Simulation summary

Task: estimate the r2SCAN+rVV10 result for RbLaSe<sub>2</sub> (R-3m).
Answer: volume of the conventional unit cell (hexagonal axes) 403.7 Å³, number of atoms in the cell 12 and volume per atom 33.64 Å³

Task: estimate the PET-MAD-S 1.6 (machine-learned potential) result for RuPd<sub>3</sub>Ge<sub>4</sub> (Pm).
Answer: volume of the conventional unit cell (8 atoms) 126.4 Å³

Task: estimate the DFT-LDA result for VFe2Al (Fm-3m).
Answer: volume of the conventional unit cell (16 atoms) 173.9 Å³ and volume per atom 10.87 Å³

Task: estimate the GGA-PBE result for AuCuSnBi (P3m1).
Answer: volume of the conventional unit cell (4 atoms) 91.97 Å³

Task: estimate the r²SCAN result for Ga<sub>3</sub>Al<sub>3</sub>B<sub>2</sub>Sb<sub>8</sub> (R3m).
Answer: volume of the conventional unit cell (hexagonal axes, 48 atoms) 1267 Å³

Q: What does GGA-PBE give for Y<sub>2</sub>MgCd<sub>2</sub> (I4/mmm)?
A: The volume of the conventional unit cell is 256.3 Å³ and the number of formula units Z is 2.

Q: What does rVV10 give for CaZnAsI (R-3m)?
A: The volume of the conventional unit cell (hexagonal axes) is 672.6 Å³, the number of atoms in the cell is 24 and the volume per atom is 28.02 Å³.

Task: estimate the PET-OMAD-S (machine-learned potential) result for Ru2CuAl (Pmn21).
Answer: volume of the conventional unit cell 103.9 Å³ and number of formula units Z 2

Task: estimate the r²SCAN result for ScAsTe (Pnma).
Answer: volume of the conventional unit cell (Z = 4) 294.5 Å³

Q: What does r²SCAN give for BaWO3 (Pm-3m)?
A: The volume of the conventional unit cell is 66.03 Å³ and the number of atoms in the cell is 5.

Task: estimate the r²SCAN result for CaO2 (Pa-3).
Answer: volume of the conventional unit cell (12 atoms) 158.5 Å³ and volume per atom 13.21 Å³

Task: estimate the GGA-PBE result for Ti<sub>2</sub>Al<sub>3</sub>C<sub>4</sub> (P6<sub>3</sub>/mmc).
Answer: volume of the conventional unit cell (18 atoms) 195.8 Å³

Q: What does r²SCAN give for Co<sub>3</sub>Pt<sub>2</sub>O<sub>7</sub> (P3)?
A: The volume of the conventional unit cell (36 atoms) is 353.2 Å³.

Task: estimate the r²SCAN result for Au<sub>2</sub>Mg<sub>3</sub> (R-3m).
Answer: volume of the conventional unit cell (hexagonal axes) 299.6 Å³ and number of atoms in the cell 15

Task: estimate the AM05 result for ruthenium monoaluminide (RuAl) (R-3m).
Answer: volume of the conventional unit cell (hexagonal axes) 79.10 Å³ and number of atoms in the cell 6

Task: estimate the MACE-MPA-0 (machine-learned potential) result for Bi<sub>2</sub>FeAlO<sub>6</sub> (C2/m).
Answer: volume of the conventional unit cell (20 atoms) 243.0 Å³